With PET-OMat-S (machine-learned potential), we obtain for monoclinic Te4 V2 Zr1 in C2/m a volume of the conventional unit cell of 367.8 Å³ and a number of atoms in the cell of 14.
Calculations on monoclinic Cs1 Ga1 S3 in P2_1/c with r2SCAN yield a unit cell volume (20 atoms) of 597.2 Å³ and a volume per atom of 29.86 Å³.
With LDA, we obtain for Sn2Te3 in R-3m a cell volume (hexagonal axes) of 456.3 Å³ and a number of atoms in the cell of 15.
Calculations on orthorhombic Co2 Ge7 La3 in Cmmm with r2SCAN yield a conventional cell volume of 480.5 Å³ and a number of atoms in the cell of 24.
Calculations on tetragonal Ga1 Mn1 V1 in I4mm with r2SCAN yield a cell volume V (6 atoms) of 74.99 Å³.
Calculations on rhombohedral B1 In1 N2 in R3m with PBE yield a volume of the unit cell (hexagonal axes, Z = 3) of 129.2 Å³.
Calculations on orthorhombic Ag1 Cd2 Pt1 in Pmmm with r2SCAN yield a unit cell volume of 71.32 Å³ and a number of atoms in the cell of 4.
With rev-vdW-DF2, we obtain for SnPbTe2 in Pmn21 a cell volume of 268.6 Å³ and a number of formula units Z of 2.
Calculations on Be(SeCN)2 in Fdd2 with r²SCAN+rVV10 yield a unit cell volume (56 atoms) of 1282 Å³.
Calculations on Chevrel-phase NpMo6Se8 in R-3 with MACE-MPA-0 (machine-learned potential) yield a unit-cell volume (hexagonal axes) of 931.7 Å³, a number of formula units Z of 3 and a volume per atom of 20.70 Å³.
Calculations on cubic Be1 S4 Zn3 in P-43m with PET-OMat-S (machine-learned potential) yield a cell volume of 149.2 Å³ and a number of formula units Z of 1.
Calculations on hexagonal As3 Br1 Mg1 Zn4 in P6_3mc with r2SCAN yield a unit cell volume of 397.6 Å³, a number of formula units Z of 2 and a volume per atom of 22.09 Å³.
Calculations on tetragonal Cr1 V3 in P4/mmm with HSE06 yield a volume of the unit cell (4 atoms) of 50.09 Å³ and a volume per atom of 12.52 Å³.
Calculations on LaYb2N3 in P4mm with r2SCAN yield a unit cell volume of 185.4 Å³ and a number of atoms in the cell of 12.
Calculations on B4PAsSb2 in R3m with HSE06 yield a volume of the conventional unit cell (hexagonal axes) of 364.6 Å³ and a number of atoms in the cell of 24.
Calculations on rhombohedral Ag3 As2 Fr1 Rb2 in R-3m with PBEsol yield a unit cell volume (hexagonal axes, Z = 3) of 717.3 Å³.
With PBEsol, we obtain for orthorhombic Ba5 O8 Sr1 Zr1 in Immm a volume of the conventional unit cell of 592.3 Å³ and a number of formula units Z of 2.
Calculations on monoclinic Cs1 Pb2 Rb1 S1 Te2 in Cm with r2SCAN yield a volume of the conventional unit cell of 606.1 Å³ and a number of formula units Z of 2.
With r²SCAN+rVV10, we obtain for cubic Ba4 Bi4 Ti1 in P-43n a conventional cell volume (72 atoms) of 3017 Å³ and a volume per atom of 41.90 Å³.
Calculations on orthorhombic Al2 Mn1 O4 in Imma with r²SCAN+U+rVV10 yield a cell volume V (Z = 4) of 274.4 Å³.
Calculations on YCo3B2 in P6/mmm with PBEsol yield a conventional cell volume of 63.12 Å³ and a number of atoms in the cell of 6.
Calculations on Mg2CdS3 in P-3m1 with r²SCANh yield a volume of the unit cell (6 atoms) of 110.9 Å³.
Calculations on monoclinic Li2 P2 S6 in C2/m with r2SCAN yield a unit cell volume (Z = 2) of 425.0 Å³.
With PET-OMat-S (machine-learned potential), we obtain for tetragonal Al1 Ga1 N2 in I4_1/amd a conventional cell volume of 145.4 Å³ and a number of formula units Z of 4.
With r2SCAN, we obtain for cubic Ba2 Lu1 O6 W1 in Fm-3m a conventional cell volume of 580.4 Å³ and a number of atoms in the cell of 40.
With PBEsol, we obtain for cubic Ag1 La1 Pt4 in F-43m a conventional cell volume (Z = 4) of 434.1 Å³.
With r²SCAN+rVV10, we obtain for monoclinic Br6 K1 Rb2 Y1 in P2_1/c a unit cell volume (20 atoms) of 698.2 Å³ and a volume per atom of 34.91 Å³.
Calculations on tetragonal Hf1 O4 Th1 in I4_1/amd with r2SCAN yield a cell volume V of 385.4 Å³ and a number of formula units Z of 4.
With r²SCAN+rVV10, we obtain for monoclinic F1 Lu1 O3 Se1 in P2_1/m a unit cell volume (12 atoms) of 188.6 Å³.
With MACE-MPA-0 (machine-learned potential), we obtain for Mg6SeTe5 in Cmmm a cell volume V of 621.0 Å³ and a number of formula units Z of 2.
With HSE06, we obtain for monoclinic Ca1 O8 Sr2 V2 in Cm a unit cell volume of 359.4 Å³, a number of formula units Z of 2 and a volume per atom of 13.82 Å³.
Calculations on rhombohedral Pt1 Rh3 Sr2 in R-3m with OFR2 yield a cell volume V (hexagonal axes, Z = 3) of 338.8 Å³ and a volume per atom of 18.82 Å³.